{"formula": "Na2NiPdF6", "sg": "P21/c", "xc": "DFT (PBE)", "conventional cell volume [Å³]": 256.0, "number of formula units Z": 2, "volume per atom [Å³]": 12.80}
{"formula": "Pd3SrCsSb3", "sg": "Pmmm, No. 47", "xc": "r2SCAN+rVV10", "conventional cell volume [Å³]": 438.7, "number of formula units Z": 2}
{"formula": "CdZr4SiC2", "sg": "P-6m2, No. 187", "xc": "DFT (PBEsol)", "conventional cell volume (Z = 1) [Å³]": 134.5, "volume per atom [Å³]": 16.81}
{"formula": "PtSe2", "sg": "Pa-3", "xc": "r2SCAN meta-GGA", "conventional cell volume [Å³]": 236.9, "number of atoms in the cell": 12}
{"formula": "Pb3SiGe4", "sg": "P-43m", "xc": "AM05", "conventional cell volume [Å³]": 235.5, "number of formula units Z": 1}
{"formula": "Mg2LaPt2", "sg": "Fmmm", "xc": "SevenNet-l3i5 (machine-learned potential)", "conventional cell volume (20 atoms) [Å³]": 422.3}
{"formula": "ZnHg2Ir3", "sg": "P4/mmm, No. 123", "xc": "r2SCAN meta-GGA", "conventional cell volume [Å³]": 95.16, "number of atoms in the cell": 6}
{"formula": "Ge3Si2O25P6", "sg": "P-31c, No. 163", "xc": "r2SCAN meta-GGA", "conventional cell volume (72 atoms) [Å³]": 910.1}
{"formula": "Tl4Sm2Na3", "sg": "I4/mmm, No. 139", "xc": "r2SCAN meta-GGA", "conventional cell volume (Z = 2) [Å³]": 503.3}
{"formula": "D019 Rh3Mo", "sg": "P6_3/mmc, No. 194", "xc": "PET-OMat-S (machine-learned potential)", "conventional cell volume [Å³]": 114.1, "number of atoms in the cell": 8}
{"formula": "Al3Fe4", "sg": "I4/mmm, No. 139", "xc": "r2SCAN meta-GGA", "conventional cell volume [Å³]": 178.1, "number of formula units Z": 2}
{"formula": "Li2H8AsPC2O6", "sg": "P21", "xc": "rVV10", "conventional cell volume (Z = 2) [Å³]": 410.6, "volume per atom [Å³]": 10.27}
{"formula": "Ti3Zn2O8", "sg": "P-4, No. 81", "xc": "r2SCAN meta-GGA", "conventional cell volume (Z = 1) [Å³]": 194.0, "volume per atom [Å³]": 14.92}
{"formula": "MnLi2N2", "sg": "P-4m2, No. 115", "xc": "r2SCAN meta-GGA", "conventional cell volume [Å³]": 45.40, "number of formula units Z": 1}
{"formula": "Ti2CuAl3", "sg": "P63/mmc", "xc": "r2SCAN meta-GGA", "conventional cell volume (Z = 2) [Å³]": 181.1}
{"formula": "Pt8NbTa", "sg": "Cmmm, No. 65", "xc": "r2SCAN meta-GGA", "conventional cell volume [Å³]": 313.5, "number of formula units Z": 2, "volume per atom [Å³]": 15.68}